K₂HgZn₂H₆ [P1̄]
functional: r2SCAN
theoretical least direct gap: 3.55 eV
theoretical band gap with spin-orbit coupling: 2.99 eV

InN(112̄0) covered by SrTl(110)
functional: r2SCAN+rVV10
shortest distance across: 2.41 Å
interface dipole: -1.45 eV

Ca₂GdMoO₆ [P2₁/c]
functional: r2SCAN+U
volume: 13 Å³ per atom

Bi₄Cu₃V₂O₁₄ [P1̄]
functional: r2SCAN
bulk modulus: 60 GPa